Task: estimate the r2SCAN result for monoclinic B₂Be₂CaFNaO₆ (Cc).
Answer: magnetic moment 0.00 μB per formula unit

Task: estimate the r2SCAN result for pucherite (bismuth vanadate).
Answer: magnetic moment 0.00 μB per formula unit

Task: estimate the r²SCAN+rVV10 result for FeTa2O6 (C2/m) (remark: another spin order may be lower).
Answer: magnetic moment 4.00 μB per formula unit

Task: estimate the r²SCAN+rVV10 result for rhombohedral InKO₂ (R-3m).
Answer: magnetic moment 0.00 μB per formula unit

Q: What does r2SCAN give for orthorhombic O₅Sr₂Te (Pnma)?
A: The magnetic moment is 0.00 μB per formula unit.

Q: What does r2SCAN give for rhombohedral Ga₂I₆Sn (R3)?
A: The magnetic moment is 0.00 μB per formula unit.

Q: What does PBEsol give for Zr2Hg (I4/mmm)?
A: The magnetic moment is 0.00 μB per formula unit.

Task: estimate the HSE06+D3 result for orthorhombic Ga₂SSe (Pnma).
Answer: magnetic moment 0.00 μB per formula unit